First-principles data

| Formula | Space group | Functional | Remark | Result |
|---|---|---|---|---|
| tetrataenite (NiFe) | - | HSE06 | doubtful: it relaxed to a cell whose proportions differ from the given one's by over 8% | calculated band gap 0.00 eV |
| P4 Pd1 Si3 | I-42m, no. 121 | r2SCAN | - | electron Frohlich coupling 0.170; electron polaron binding 5.2 meV; electron polaron mass 0.46 m_e; mean longitudinal polar phonon 30 meV |
| Al2 Au5 Cu2 | P1, no. 1 | r2SCAN | - | mean Bader basin volume (Cu) 11.8 Å³; mean Bader basin volume (Au) 20.6 Å³; mean Bader basin volume (Al) 6.9 Å³ |
| AlAs0.9375P0.0625/Al0.875Ga0.125As0.125P0.875 on GaAs(001) | - | HSE06 + spin-orbit coupling | - | electron barrier from the first layer into the second -0.318 eV; hole barrier from the first layer into the second 0.194 eV; calculated first layer's gap 1.99 eV; calculated second layer's gap 1.86 eV |